crystal; symmetry; method; T_c (isotropic Migdal–Eliashberg) [K]; expt.
tetragonal ZnMo3Ti4; P4mm; isotropic Eliashberg theory in PBEsol; 7.3; -
hexagonal AlCaGe; P63/mmc; isotropic Eliashberg theory in PBEsol; 0.0; -
cubic YbLa3; Pm-3m; isotropic Eliashberg theory in PBEsol; 4.2; -
orthorhombic Zn2Y; Imma; isotropic Eliashberg theory in PBEsol; 0.5; -
hexagonal BeZrSi; P63/mmc; isotropic Eliashberg theory in PBEsol; 0.0; -
hexagonal TaAuS2; P-6m2; isotropic Eliashberg theory in PBEsol; 0.0; -
WC-type NbN; -; isotropic Eliashberg theory in PBEsol; 0.0; NbN (phase not stated): superconducting temperature = 16.1 K (diffusion wires)
orthorhombic In2AuNa; Cmcm; isotropic Eliashberg theory in PBEsol; 0.0; -
tetragonal Nb2Se; P4/nmm; isotropic Eliashberg theory in r2SCAN; 6.7; -
cubic AlMg2La; F-43m; isotropic Eliashberg theory in PBEsol; 0.0; -
monoclinic LaN2; C2/c; isotropic Eliashberg theory in PBEsol; 0.6; -
ThPt2; I4/mmm; isotropic Eliashberg theory in PBEsol; 0.0; -
tetragonal MgLa2; I4/mmm; isotropic Eliashberg theory in PBEsol; 4.3; -
hexagonal Al3CuSc3Ge2; P-62m; isotropic Eliashberg theory in PBEsol; 0.1; -
SnAs; I4mm; isotropic Eliashberg theory in r2SCAN; 0.2; SnAs (NaCl structure, Fm-3m): superconducting temperature = 3.5 K
hexagonal Be2Tc; P63/mmc; isotropic Eliashberg theory in PBEsol; 1.3; -